First-principles data

LDA predicts that TaVO₅ in Pmm2 has a unit cell volume (14 atoms) of 153.3 Å³. PBEsol gives MgPdCuBe in P4/nmm a unit cell volume (Z = 2) of 101.8 Å³. r²SCAN+D3(BJ) gives tin monophosphide (SnP) in P3̄m1 a unit cell volume (Z = 2) of 101.5 Å³. vdW-DF-cx predicts that ThOTe in P4/nmm has a unit cell volume of 127.4 Å³ and a number of formula units Z of 2.